First-principles data

formula & space group & method & result \\
\hline
Mg$_3$Al & Imm2 & DFT (r2SCAN) & principal component of the electric field gradient at the aluminum site 0.43 ×10²¹ V/m²; η$_Q$(Al) 0.90; Al NQCC (absolute value) 1.53 MHz; maximum aluminum nuclear quadrupole resonance (NQR) frequency 0.411 MHz \\
Ca$_5$Pd$_2$Ag$_2$ & Cmce & DFT (r2SCAN) & principal component of the electric field gradient at the palladium site -6.13 ×10²¹ V/m²; η$_Q$(Pd) 0.14; Pd NQCC (absolute value) 97.8 MHz; maximum palladium nuclear quadrupole resonance (NQR) frequency 29.2 MHz; principal component of the electric field gradient at the silver site -1.06 ×10²¹ V/m²; η$_Q$(Ag) 0.32 \\
Mg$_4$Rh$_5$In & P4/mmm & DFT (r2SCAN) & principal component of the electric field gradient at the indium site -2.65 ×10²¹ V/m²; η$_Q$(In) 0.00; In NQCC (absolute value) 49.6 MHz; maximum indium nuclear quadrupole resonance (NQR) frequency 8.26 MHz \\
GdCuOS & P4/nmm & DFT (r2SCAN) & principal component of the electric field gradient at the gadolinium site 11.9 ×10²¹ V/m²; η$_Q$(Gd) 0.00; Gd NQCC (absolute value) 365 MHz; maximum gadolinium nuclear quadrupole resonance (NQR) frequency 183 MHz; principal component of the electric field gradient at the copper site 0.042 ×10²¹ V/m²; η$_Q$(Cu) 0.00 \\